Calculated properties

trigonal Ag3Au3In2 (space group No. 156), (11-20) slab, 7.4 Å film / DFT-HSE06 / near-Fermi-level density of states (DOS, window half-width ≈ 0.2 eV) 0.251 states/eV per atom
SrTiO3/K0.5Ag0.5Nb0.5Sb0.5O3 on SrTiO3(001) / a dielectric-dependent hybrid+SOC (remark: this method failed a lab check: barrier for electrons) / band offset CBM(K0.5Ag0.5Nb0.5Sb0.5O3) − CBM(SrTiO3) 0.415 eV
1T-SiTe2, +3% uniaxial strain along [11-20] / BEEF-vdW / calculated band gap Eg 0.00 eV
cubic Ba2CuIn (space group No. 225) / DFT-HSE06 / formation energy from the elements -0.14 eV atom⁻¹
W7Re2B4C7 (space group P3m1) / DFT-r2SCAN / formation energy from the elements -0.25 eV atom⁻¹
La2Al2Sn (space group Cmcm), (010) surface / DFT-r2SCAN (remark: on (010), next to La) / NH3 dissociated-state energy with the fragments next to each other (r2SCAN meta-GGA) -1.26 eV
CuAuIn2 (space group Amm2) / DFT-r2SCAN / formation energy from the elements -0.12 eV atom⁻¹
CdFe2I2Br6 (space group P-3) / r²SCAN+U+rVV10 / Curie-Weiss temperature θCW -83 K